{"compound": "MnBr3", "space_group": "P-1", "method": "r2SCAN+rVV10", "energy separation to the next band at the valence band maximum [eV]": 0.51, "minimum CB to CB+1 separation ΔE_min around the CBM [eV]": 1.64, "minimum energy spacing between the highest and second-highest valence bands near the band edge [eV]": 0.25}
{"compound": "In2GaSbSe3", "space_group": "P3m1", "method": "r2SCAN+rVV10", "energy separation to the next band at the valence band maximum [eV]": 0.00, "minimum CB to CB+1 separation ΔE_min around the CBM [eV]": 0.40, "minimum energy spacing between the highest and second-highest valence bands near the band edge [eV]": 0.00, "heavier-carrier mean m* [m_0]": 0.37, "contrast between electron and hole directions": 14.3}
{"compound": "NaLiCdO2", "space_group": "P3m1", "method": "r²SCAN", "energy separation to the next band at the valence band maximum [eV]": 0.00, "minimum energy spacing between the highest and second-highest valence bands near the band edge [eV]": 0.00, "energy of the lowest opposite-spin conduction state above the conduction band minimum [eV]": 0.00, "energy separation between the VBM and the opposite-spin valence band edge [eV]": 0.00}
{"compound": "Rb4V2O7", "space_group": "P-3m1", "method": "r²SCAN", "energy separation to the next band at the valence band maximum [eV]": 0.07, "minimum CB to CB+1 separation ΔE_min around the CBM [eV]": 0.01, "minimum energy spacing between the highest and second-highest valence bands near the band edge [eV]": 0.05, "energy of the lowest opposite-spin conduction state above the conduction band minimum [eV]": 0.00, "energy separation between the VBM and the opposite-spin valence band edge [eV]": 0.00}